formula & symmetry & theory & photon energy hν at the 1 per micron onset of direct absorption [eV] & calculated absorption edge offset above Eg [eV] & photon energy hν at the 10 per micron onset of direct absorption [eV] & α_direct at λ = 589 nm [per μm] & ideal solar conversion efficiency of a 0.5 micron thick PV cell without phonon-assisted absorption [%] \\
\hline
MgTe & R3̄m & r2SCAN+rVV10 shifted to the HSE06 gap & 3.52 & 0.25 & 4.19 & 0.00 & 1.2 \\